First-principles data

PbLi₂GeS₄ (I-42m); r²SCAN; volume of the unit cell (16 atoms) 335.0 Å³; volume per atom 20.93 Å³
ScAlO3 (Pm-3m); rigid-ion Morse (force field); unit cell volume 49.78 Å³; number of atoms in the cell 5; volume per atom 9.955 Å³
Bi₃O₄Br (P4/mmm); LAK; unit-cell volume 151.9 Å³; number of atoms in the cell 8; volume per atom 18.99 Å³
BiLa₄Mg₄P₃O₂ (Amm2); r2SCAN+D3(BJ)-ATM; unit cell volume (28 atoms) 572.2 Å³
rock-salt CsCl (Fm-3m); r2SCAN+D3(BJ); unit cell volume (Z = 4) 334.4 Å³
Hg₆S₅Te (P3m1); r²SCAN; cell volume V (12 atoms) 330.2 Å³
Na2Pt(SeO3)2 (C2/m); r²SCAN; conventional cell volume (Z = 2) 347.8 Å³; volume per atom 15.81 Å³
ZnCu3S4 (P4mm); rev-vdW-DF2; volume of the unit cell (8 atoms) 153.0 Å³
Ba4Au4BiSb3 (P-43m); LDA; volume of the conventional unit cell 368.0 Å³; number of formula units Z 1
MoVBr₆ (R-3); HSE; volume of the conventional unit cell (hexagonal axes, 24 atoms) 637.3 Å³; volume per atom 26.56 Å³
AgRhTe₄ (P2/m); r²SCAN; volume of the unit cell 162.7 Å³; number of atoms in the cell 6
NbNiSi (F-43m); GGA-PBE; unit cell volume 182.1 Å³; number of atoms in the cell 12
NbHfCN (P4/mmm); SevenNet-0 (machine-learned potential); unit cell volume (4 atoms) 46.54 Å³; volume per atom 11.63 Å³
Zn₃PbSe₂Te₂ (Cm); r²SCAN; unit cell volume 466.8 Å³; number of atoms in the cell 16; volume per atom 29.17 Å³
V₃NaO₇ (P1); HSE; unit cell volume 139.5 Å³; number of formula units Z 1
In₃AuZr₄ (P4/mmm); r²SCAN; volume of the unit cell 169.8 Å³; number of formula units Z 1
HfSnO₃ (R-3c); GGA-PBEsol; unit-cell volume (hexagonal axes, Z = 6) 404.8 Å³
WTa2Mo6 (P-31m); HSE; unit cell volume 143.5 Å³; number of formula units Z 1; volume per atom 15.95 Å³
Al₂VO₇B₂ (R32); r2SCAN+U; conventional cell volume (hexagonal axes) 433.8 Å³; number of atoms in the cell 36; volume per atom 12.05 Å³
Au₂Sr₆N₃Cl (P-3m1); r²SCAN; cell volume 286.0 Å³; number of atoms in the cell 12
InSm₃O (Pm-3m); BEEF-vdW; unit cell volume 129.7 Å³; number of formula units Z 1; volume per atom 25.93 Å³
Ag₅H₄F (R-3m); SevenNet-l3i5 (machine-learned potential); unit-cell volume (hexagonal axes, 30 atoms) 351.6 Å³
CaFeCO2 (P4/mmm); rev-vdW-DF2; unit cell volume (Z = 1) 54.91 Å³
Sc₂PBi (P6₃/mmc); optB88-vdW; unit cell volume (8 atoms) 180.0 Å³